* orthorhombic SrTeO4 (Pbcn, orthorhombic): G0W0 with the Bethe-Salpeter equation (from r²SCAN) theoretical G0W0+BSE optical gap 4.47 eV, G0W0-BSE energy of the first direct exciton 4.48 eV, theoretical excitonic binding energy entering the optical bandgap 0.93 eV
* monoclinic RbGeICl2 (Cm, monoclinic): G0W0 with the Wannier-Mott model (from r²SCAN) (remark: with the binding by the Wannier-Mott model) theoretical G0W0+BSE optical gap 1.96 eV, G0W0-BSE energy of the first direct exciton 1.96 eV